r²SCAN+rVV10 run on hexagonal AuSn(10-10) on top of tetragonal AgInSe2(101) (remark: this method failed a lab check: work of separation) finished: work per unit area to separate the interface into two free surfaces = 0.822 J m⁻²
r²SCAN+rVV10 run on orthorhombic InPO4(011) on top of orthorhombic ZnSiN2(010) finished: work per unit area to separate the interface into two free surfaces = 1.78 J m⁻², smallest cross-interface atomic separation = 1.71 Å, potential step due to the interface dipole = 0.39 eV
r²SCAN+rVV10 run on tetragonal InBi(001) on top of fcc Cu(111), lattice match 4 finished: work per unit area to separate the interface into two free surfaces = 1.12 J m⁻², smallest cross-interface atomic separation = 2.66 Å, V_CPD = -0.493 eV
r²SCAN+rVV10 run on WC-type MoP(10-10) on top of orthorhombic Ca3GeO(121) (remark: this method failed a lab check: work of separation) finished: work per unit area to separate the interface into two free surfaces = 1.55 J m⁻²
r²SCAN+rVV10 run on antifluorite Ir2P(100) on top of orthorhombic SrRuO3(010) finished: work per unit area to separate the interface into two free surfaces = 3.21 J m⁻², smallest cross-interface atomic separation = 2.05 Å, V_CPD = 0.398 eV
r²SCAN+rVV10 run on Fm-3m NaBr(100) on Fm-3m PbS(100) finished: work per unit area to separate the interface into two free surfaces = 0.499 J m⁻², smallest cross-interface atomic separation = 2.95 Å, potential step due to the interface dipole = -0.220 eV
r²SCAN+rVV10 run on cubic TiN(100) on top of trirutile MgSb2O6(001) (remark: this method failed a lab check: work of separation) finished: work per unit area to separate the interface into two free surfaces = 3.44 J m⁻²
r²SCAN+rVV10 run on tetragonal TaO2(100) on top of rhombohedral AlF3(0001), lattice match 3 (remark: this method failed a lab check: work of separation) finished: work per unit area to separate the interface into two free surfaces = 2.61 J m⁻²